First-principles data

[DFT-r2SCAN] Sr2Cu3ZnSn4 [P-4m2]: EFG Vzz (Sr) = 2.54 ×10²¹ V/m², Sr-site field-gradient asymmetry parameter = 0.38, absolute value of the nuclear quadrupole coupling constant of strontium = 18.7 MHz, highest Sr NQR frequency = 3.08 MHz, EFG Vzz (Zn) = -1.88 ×10²¹ V/m², Zn-site field-gradient asymmetry parameter = 0.00